Calculated properties

monoclinic Li₄Ba₂Ca₂Sb₃As (Cm) / HSE / mean distance from As to its 3 nearest neighbours: 2.716 Å / mean distance from Sb to its 3 nearest neighbours: 2.792 Å